Task: estimate the PBEsol result for Al5As3O3 (space group Pmm2).
Answer: volume of the conventional unit cell (Z = 1) 210.8 Å³

Q: What does r²SCAN+rVV10 give for AgSbTe (space group P3m1)?
A: The volume of the conventional unit cell (9 atoms) is 260.6 Å³.

Task: estimate the MACE-MPA-0 (machine-learned potential) result for Ag10Au2In3Sn (space group Pmmm).
Answer: volume of the conventional unit cell (Z = 1) 305.7 Å³

Q: What does PBE+rVV10L give for InGaTe2 (space group I222)?
A: The volume of the conventional unit cell (16 atoms) is 476.6 Å³.

Task: estimate the LDA result for IrCuAl2 (space group P63mc).
Answer: volume of the conventional unit cell 112.8 Å³, number of atoms in the cell 8 and volume per atom 14.10 Å³

Q: What does r²SCAN give for niobium digermanide (NbGe2) (space group Cmcm)?
A: The volume of the conventional unit cell is 201.0 Å³ and the number of atoms in the cell is 12.

Task: estimate the HSE06 result for AgGa3As2Se2 (space group P-4m2).
Answer: volume of the conventional unit cell (8 atoms) 192.7 Å³

Q: What does PET-MAD-S 1.6 (machine-learned potential) give for BaPd2PSb (space group P4mm)?
A: The volume of the conventional unit cell is 117.3 Å³, the number of formula units Z is 1 and the volume per atom is 23.46 Å³.

Task: estimate the PBEsol result for SrCaZnN2 (space group Cmcm).
Answer: volume of the conventional unit cell (20 atoms) 344.9 Å³

Task: estimate the r²SCAN result for ScRh2Al (space group Fm-3m).
Answer: volume of the conventional unit cell 236.5 Å³ and number of atoms in the cell 16

Q: What does r²SCAN+SOC give for Mo3W5 (space group I-4m2)?
A: The volume of the conventional unit cell is 253.1 Å³ and the number of formula units Z is 2.

Task: estimate the r²SCAN+rVV10 result for K2NaI3 (space group Immm).
Answer: volume of the conventional unit cell 474.5 Å³, number of formula units Z 2 and volume per atom 39.54 Å³

Q: What does AM05 give for LiAg2Ge (space group Fm-3m)?
A: The volume of the conventional unit cell is 252.2 Å³ and the number of formula units Z is 4.

Task: estimate the r²SCAN result for ZrGa3 (space group P63/mmc).
Answer: volume of the conventional unit cell (Z = 2) 139.8 Å³

Task: estimate the PBE result for LaAlP2 (space group P3m1).
Answer: volume of the conventional unit cell 112.5 Å³ and number of atoms in the cell 4

Q: What does vdW-DF2 give for Zn5Se4Te (space group Immm)?
A: The volume of the conventional unit cell is 451.3 Å³ and the number of atoms in the cell is 20.

Q: What does optB88-vdW give for Na2K2ZnBi2 (space group R-3m)?
A: The volume of the conventional unit cell (hexagonal axes, Z = 3) is 836.5 Å³.

Task: estimate the r²SCAN+rVV10 result for ZrCl (space group R-3m).
Answer: volume of the conventional unit cell (hexagonal axes) 271.8 Å³ and number of formula units Z 6

Task: estimate the PBE result for Co4Al3B2 (space group P4/mmm).
Answer: volume of the conventional unit cell 182.9 Å³ and number of atoms in the cell 18

Q: What does r²SCAN+rVV10 give for RbNiO2 (space group C2/m)?
A: The volume of the conventional unit cell (16 atoms) is 301.0 Å³ and the volume per atom is 18.81 Å³.

Task: estimate the r²SCAN result for TiMo (space group R-3m).
Answer: volume of the conventional unit cell (hexagonal axes) 97.19 Å³, number of formula units Z 3 and volume per atom 16.20 Å³

Q: What does PBEsol give for Mg2Sc2Cu (space group I4/mmm)?
A: The volume of the conventional unit cell (Z = 2) is 202.4 Å³ and the volume per atom is 20.24 Å³.

Q: What does PBE give for MoSiC2 (space group R3m)?
A: The volume of the conventional unit cell (hexagonal axes, 12 atoms) is 140.5 Å³.

Q: What does r²SCAN give for TiAg2Al2 (space group Cmmm)?
A: The volume of the conventional unit cell is 325.6 Å³ and the number of atoms in the cell is 20.